Calculated properties

According to r2SCAN meta-GGA, La2AgAl intermetallic [P4/mmm] has a principal EFG component Vzz at the La site of -5.65 ×10²¹ V/m², a (Vxx − Vyy)/Vzz at the La site of 0.00, a size of the La NMR quadrupolar coupling CQ of 28.1 MHz, a position of the highest-frequency peak in the lanthanum NQR spectrum of 6.03 MHz, a principal EFG component Vzz at the Al site of -1.76 ×10²¹ V/m² and a (Vxx − Vyy)/Vzz at the Al site of 0.00.
According to r²SCAN+rVV10, francium lithium iodide (FrLiI2) [P4/nmm] has a principal EFG component Vzz at the Fr site of 4.18 ×10²¹ V/m², a (Vxx − Vyy)/Vzz at the Fr site of 0.00, a principal EFG component Vzz at the Li site of -0.017 ×10²¹ V/m², a (Vxx − Vyy)/Vzz at the Li site of 0.00, a size of the Li NMR quadrupolar coupling CQ of 0.017 MHz and a position of the highest-frequency peak in the lithium NQR spectrum of 0.008 MHz.
According to r2SCAN meta-GGA, HfFeZn2 intermetallic [Cmcm] has a principal EFG component Vzz at the Zn site of 3.26 ×10²¹ V/m², a (Vxx − Vyy)/Vzz at the Zn site of 0.15, a size of the Zn NMR quadrupolar coupling CQ of 9.61 MHz and a position of the highest-frequency peak in the zinc NQR spectrum of 2.87 MHz.
At the r²SCAN+rVV10 level, lanthanum yttrium antimonide (LaYSb) [P4/nmm] shows a principal EFG component Vzz at the Y site of -3.81 ×10²¹ V/m², a (Vxx − Vyy)/Vzz at the Y site of 0.00 and a (Vxx − Vyy)/Vzz at the Sb site of 0.00.
According to r2SCAN meta-GGA, Ni6PtSb [Fm-3m] has a principal EFG component Vzz at the Ni site of -3.85 ×10²¹ V/m², a (Vxx − Vyy)/Vzz at the Ni site of 0.93, a size of the Ni NMR quadrupolar coupling CQ of 15.1 MHz, a position of the highest-frequency peak in the nickel NQR spectrum of 8.56 MHz, a principal EFG component Vzz at the Pt site of 0.00 ×10²¹ V/m² and a principal EFG component Vzz at the Sb site of 0.00 ×10²¹ V/m².
According to r2SCAN meta-GGA, NaUO2(AsO4) [P-1] has a principal EFG component Vzz at the Na site of 0.72 ×10²¹ V/m², a (Vxx − Vyy)/Vzz at the Na site of 0.42, a size of the Na NMR quadrupolar coupling CQ of 1.81 MHz, a position of the highest-frequency peak in the sodium NQR spectrum of 0.931 MHz, a principal EFG component Vzz at the As site of -2.27 ×10²¹ V/m² and a (Vxx − Vyy)/Vzz at the As site of 0.86.
At the r2SCAN meta-GGA level, Fe2As3Se [Pm] shows a principal EFG component Vzz at the Se site of -10.7 ×10²¹ V/m² and a (Vxx − Vyy)/Vzz at the Se site of 0.53.
At the r²SCAN+rVV10 level, ordered In0.25Ga0.75Se [P63mc] shows a principal EFG component Vzz at the In site of -14.4 ×10²¹ V/m², a (Vxx − Vyy)/Vzz at the In site of 0.00, a size of the In NMR quadrupolar coupling CQ of 269 MHz and a position of the highest-frequency peak in the indium NQR spectrum of 44.9 MHz.
At the r2SCAN meta-GGA level, monoclinic AgSbS2 [C2/c] shows a principal EFG component Vzz at the Sb site of -23.8 ×10²¹ V/m², a (Vxx − Vyy)/Vzz at the Sb site of 0.30, a size of the Sb NMR quadrupolar coupling CQ of 313 MHz and a position of the highest-frequency peak in the antimony NQR spectrum of 92.1 MHz.
At the r2SCAN meta-GGA level, Na2Ti(PO4)2 [P-3] shows a principal EFG component Vzz at the Na site of -1.72 ×10²¹ V/m², a (Vxx − Vyy)/Vzz at the Na site of 0.00, a size of the Na NMR quadrupolar coupling CQ of 4.34 MHz, a position of the highest-frequency peak in the sodium NQR spectrum of 2.17 MHz, a principal EFG component Vzz at the Ti site of -0.39 ×10²¹ V/m² and a (Vxx − Vyy)/Vzz at the Ti site of 0.00.
According to r2SCAN meta-GGA, Hf4GeAs [P4/mcc] has a principal EFG component Vzz at the Hf site of 7.27 ×10²¹ V/m², a (Vxx − Vyy)/Vzz at the Hf site of 0.92, a size of the Hf NMR quadrupolar coupling CQ of 593 MHz, a position of the highest-frequency peak in the hafnium NQR spectrum of 115 MHz, a principal EFG component Vzz at the Ge site of 12.5 ×10²¹ V/m² and a (Vxx − Vyy)/Vzz at the Ge site of 0.00.
At the r2SCAN meta-GGA level, copper indium zirconium sulfide (CuInZrS3) [P21/m] shows a principal EFG component Vzz at the Cu site of 1.76 ×10²¹ V/m², a (Vxx − Vyy)/Vzz at the Cu site of 0.11, a size of the Cu NMR quadrupolar coupling CQ of 9.37 MHz, a position of the highest-frequency peak in the copper NQR spectrum of 4.70 MHz, a principal EFG component Vzz at the In site of 2.38 ×10²¹ V/m² and a (Vxx − Vyy)/Vzz at the In site of 0.63.
According to r2SCAN meta-GGA, barium cerium oxide (BaCeO3) [Imma] has a principal EFG component Vzz at the Ba site of -8.09 ×10²¹ V/m², a (Vxx − Vyy)/Vzz at the Ba site of 0.63, a size of the Ba NMR quadrupolar coupling CQ of 46.2 MHz, a position of the highest-frequency peak in the barium NQR spectrum of 24.6 MHz, a principal EFG component Vzz at the Ce site of -5.00 ×10²¹ V/m² and a (Vxx − Vyy)/Vzz at the Ce site of 0.64.
According to r2SCAN meta-GGA, La2Ag3Sn2 intermetallic [C2/m] has a principal EFG component Vzz at the La site of 2.45 ×10²¹ V/m², a (Vxx − Vyy)/Vzz at the La site of 0.29, a size of the La NMR quadrupolar coupling CQ of 12.2 MHz, a position of the highest-frequency peak in the lanthanum NQR spectrum of 2.60 MHz, a principal EFG component Vzz at the Sn site of -16.0 ×10²¹ V/m² and a (Vxx − Vyy)/Vzz at the Sn site of 0.72.
According to r²SCAN+rVV10, Nb2SiTe4 [P21/c] has a principal EFG component Vzz at the Si site of -7.13 ×10²¹ V/m² and a (Vxx − Vyy)/Vzz at the Si site of 0.57.
According to r²SCAN+rVV10, Cs2Ce2MgSe6 [C2/m] has a principal EFG component Vzz at the Cs site of -12.0 ×10²¹ V/m², a (Vxx − Vyy)/Vzz at the Cs site of 0.02, a size of the Cs NMR quadrupolar coupling CQ of 0.997 MHz, a position of the highest-frequency peak in the cesium NQR spectrum of 0.214 MHz, a principal EFG component Vzz at the Ce site of 6.19 ×10²¹ V/m² and a (Vxx − Vyy)/Vzz at the Ce site of 0.03.